First-principles data

We ran DFT (r2SCAN) on Mn$_{5}$Ga in Cmmm, #65 (remark: doubtful) and found that its net moment is 0.39 μB per atom.

When Li$_{4}$CaAl$_{2}$ in I4/mmm, #139 is calculated with DFT (r2SCAN), the net moment is 0.00 μB per atom.

When Sn4TeSe3 in Pm is calculated with r²SCAN+rVV10, the net moment is 0.00 μB per atom.

When Na2Cu2PoO6 in C2/m is calculated with DFT (r2SCAN), the net moment is 0.00 μB per atom.

We ran DFT-PBEsol on TaWOsB in Cmc21 and found that its net moment is 0.00 μB per atom.

When K4ScPu3S8 in R-3m is calculated with r²SCAN+rVV10, the net moment is 0.94 μB per atom.

When Tl$_{2}$Nb$_{2}$O$_{7}$ in Ima2, #46 is calculated with SCAN, the net moment is 0.00 μB per atom.

We ran HISS on MnNiPdSe$_{6}$ in P312, #149 (remark: not the ground state) and found that its net moment is 0.34 μB per atom.

When Rh$_{2}$CoNiAl$_{4}$ in P4mm, #99 is calculated with DFT (r2SCAN), the net moment is 0.11 μB per atom.

When Mg$_{2}$RhAs in P6$_{3}$/mmc, #194 is calculated with DFT (r2SCAN), the net moment is 0.00 μB per atom.

When Fe$_{6}$GaGe in P4/mmm, #123 is calculated with AM05, the net moment is 1.69 μB per atom.

We ran DFT (r2SCAN) on Rb3Cd2O4 in C2/m and found that its net moment is 0.11 μB per atom.

We ran r²SCAN+U on YMg$_{30}$CrO$_{32}$ in P4/mmm, #123 and found that its net moment is 0.08 μB per atom.

When CsNpI6 in R-3m is calculated with r²SCAN+U, the net moment is 0.00 μB per atom.

We ran PBEsol+SOC on PbTi$_{2}$HfO$_{6}$ in Fm$\bar{3}$m, #225 (external pressure of 8 GPa) (remark: doubtful) and found that its net moment is 0.10 μB per atom.

When Ir3PtMn in R3m (at 2.5 GPa) is calculated with DFT-PBEsol, the net moment is 0.17 μB per atom.

When Sr$_{2}$LaMn$_{2}$O$_{7}$ in I4mm, #107 (opposite spins on successive (100) layers) is calculated with DFT (r2SCAN), the net moment is 0.00 μB per atom.

When a film with its surfaces parallel to the (0001) planes of Li$_{2}$NiO$_{2}$ (roughly 10 Å in thickness, outermost Li sites occupied by Na) is calculated with DFT-PBEsol, the net moment is 0.36 μB per atom.

We ran DFT (r2SCAN) on TaFe$_{2}$Ru in F$\bar{4}$3m, #216 and found that its net moment is 1.24 μB per atom.

When Fe$_{2}$Ge$_{2}$Si in P4/mmm, #123 is calculated with DFT (r2SCAN), the net moment is 0.00 μB per atom.

When Ni$_{2}$GeSb in P$\bar{6}$m2, #187 is calculated with DFT-PBEsol, the net moment is 0.00 μB per atom.

When Rb3CeBr6 in P21/c is calculated with r²SCAN+U, the net moment is 0.10 μB per atom.

We ran DFT (r2SCAN) on W3Ni in Pbcm and found that its net moment is 0.00 μB per atom.

When Ba$_{12}$Ag$_{6}$Zn in Im$\bar{3}$, #204 is calculated with DFT (r2SCAN), the net moment is 0.12 μB per atom.